First-principles data

[r²SCAN+rVV10] CsZnAsTe3 (P21/m): energy above hull = 32 meV/atom, cohesive energy = 2.71 eV/atom, density = 5.22 g/cm³, formation energy with spin-orbit coupling = -0.535 eV/atom